First-principles data

gold chloride (AuCl) (Ibam, orthorhombic) by r2SCAN+D4 => magnetic moment 0.00 μ_B/atom
vacancy-ordered double perovskite Rb2PtBr6 by DFT (r2SCAN) => magnetic moment 0.00 μ_B/atom
intermetallic Li2ScTl (Fm-3m, cubic) by DFT (r2SCAN) => magnetic moment 0.00 μ_B/atom
radium zirconium titanium oxide (Ra2ZrTiO6) (P4mm, tetragonal) by r2SCANh => magnetic moment 0.00 μ_B/atom
yttrium tin telluride (Y2SnTe3) (P-4m2, tetragonal) by HSEsol => magnetic moment 0.00 μ_B/atom
LaSbN2 (C2/c) by r2SCAN+rVV10 => magnetic moment 0.00 μ_B/atom
SrCuSeF (P4/nmm) by DFT (r2SCAN) => magnetic moment 0.00 μ_B/atom
CaC2-type BaC2 by r2SCANh => magnetic moment 0.00 μ_B/atom
mercury titanium telluride (Hg2TiTe4) (I-4, tetragonal) by r2SCAN+rVV10 => magnetic moment 0.00 μ_B/atom
NiCoF6 (R-3) by r2SCAN+U => magnetic moment 0.38 μ_B/atom
rubidium barium arsenide (Rb2Ba2As) (R-3m, rhombohedral) by optB86b-vdW => magnetic moment 0.00 μ_B/atom
strontium rhodium zinc phosphide (Sr2Rh3ZnP4) (C222, orthorhombic) by DFT (r2SCAN) => magnetic moment 0.00 μ_B/atom